DFT results

We ran r²SCAN, harmonic on Rh2LaGe7 in Cmmm and found that its edge wavenumber ratio ν_high/ν_low for the first gap in the r2SCAN lattice vibration spectrum (1 in the absence of a gap) is 1, its r2SCAN-calculated energy of zero-point motion is 27.3 meV per atom and its r²SCAN-calculated S_vib at 298 K is 382 J/(mol K).
When AlLa3O in Pm-3m is calculated with r²SCAN, harmonic, the edge wavenumber ratio ν_high/ν_low for the first gap in the r2SCAN lattice vibration spectrum (1 in the absence of a gap) is 1.64, the r2SCAN-calculated energy of zero-point motion is 29.4 meV per atom, the r²SCAN-calculated S_vib at 298 K is 186.5 J/(mol K) and the C_v (r2SCAN, harmonic, T = 298 K) is 117.0 J/(mol K).